Computed values

triclinic C18H16MnN5O4 (space group P-1, No. 2)
functional: r2SCAN+rVV10
band gap pressure coefficient: -66.3 meV/GPa
calculated dE_g/d ln V: 1.04 eV
d ln μ/d ln V of the magnetic moment μ: 0.02
bulk modulus under hydrostatic loading: 15.7 GPa

orthorhombic Ge1 O8 Ti3 (space group C222, No. 21), aluminum-for-titanium substitution, 4k position, fractional coordinates 0.25, 0.25, 0.75
functional: r2SCAN with HSE06 band edges
no. of unpaired e⁻ (charge +2): 1
no. of unpaired e⁻ (charge +1): 0.00
no. of unpaired e⁻ (charge -1): 0.00

tetragonal Ba3 Hf2 O7 (space group I4/mmm, No. 139), electrons
functional: r2SCAN + spin-orbit coupling
Seebeck coefficient α for a doping density of 1e+18/cm³ at 300 K: -514 μV K⁻¹
Seebeck coefficient α for a doping density of 1e+19/cm³ at 300 K: -319 μV K⁻¹
Seebeck coefficient α for a doping density of 1e+20/cm³ at 300 K: -158 μV K⁻¹
Seebeck coefficient α for a doping density of 1e+21/cm³ at 300 K: -59 μV K⁻¹

orthorhombic Al1 Be1 Na3 O8 Si2 (space group P2_12_12, No. 18)
functional: r²SCAN
rms displacement of O along the a axis at 298 K: 0.090 Å
root-mean-square displacement of oxygen atoms along b at 298 K: 0.092 Å
rms vibrational amplitude of oxygen in the c direction at 298 K: 0.091 Å

In2UO6 (space group P321), (10-11) surface
functional: r²SCAN
remark: may be polar
surface energy γ: 0.91 J m⁻²

orthorhombic Ga1 In1 S3 (space group Cmc2_1, No. 36), magnesium-for-gallium substitution
functional: r2SCAN+rVV10 with HSE06 band edges
remark: further charges may be stable
charge-state transition level (+3/+1) referenced to the VBM: 0.36 eV
charge-state transition level (+3/+1) under the CBM: 2.41 eV
charge-state transition level (+1/0) referenced to the VBM: 0.51 eV
charge-state transition level (+1/0) under the CBM: 2.26 eV
charge-state transition level (0/-1) referenced to the VBM: 0.61 eV
charge-state transition level (0/-1) under the CBM: 2.16 eV

ScNbPt2Sn2 (space group Pmn21)
functional: r²SCAN
εs: 22.3

rhombohedral As2 Ca1 Ga2 (space group R-3m, No. 166), gallium-site vacancy, at the chemical potential limit most favorable to the defect
functional: r2SCAN with HSE06 band edges
remark: further charges may be stable
ΔEf(q = 0) with the Fermi energy at the VBM: 1.11 eV
ΔEf(q = -1) with the Fermi energy at the VBM: 1.11 eV
ΔEf(q = -2) with the Fermi energy at the VBM: 1.14 eV
ΔEf(q = -3) with the Fermi energy at the VBM: 1.19 eV

BaMg3Au (space group P21/m)
functional: r²SCAN
shear modulus G: 12.1 GPa
Young modulus: 32.4 GPa
Poisson ratio (ν): 0.34
density: 4.96 g/cm3
bulk modulus under hydrostatic loading: 32.5 GPa
universal anisotropy index A^U: 1.9

rhombohedral Mn3 O6 W1 (space group R-3, No. 148)
functional: r2SCAN+U shifted to the HSE06 gap
long-wavelength index of refraction: 2.21
clamped-ion dielectric permittivity ε(∞): 4.90
refractive index at 589 nm: 2.36
long-wavelength refractive-index anisotropy: 0.013
birefringence Δn at 589 nm: 0.019
Abbe coefficient: 8.6

Ba3InHf2O9 (space group P-3m1)
functional: r²SCAN
Vzz(In): -0.48 ×10²¹ V/m²
asymmetry parameter of the electric field gradient at In: 0.00
In NQCC (absolute value): 8.88 MHz
highest NQR transition frequency for In: 1.48 MHz
Vzz(Hf): 0.07 ×10²¹ V/m²
asymmetry parameter of the electric field gradient at Hf: 0.00

orthorhombic Co1 Si2 Y1 (space group Cmcm, No. 63)
functional: r²SCAN
imaginary dielectric function ε2 (interband only) at 3 eV: 12
imaginary dielectric function ε2 (interband only) at 5 eV: 9.7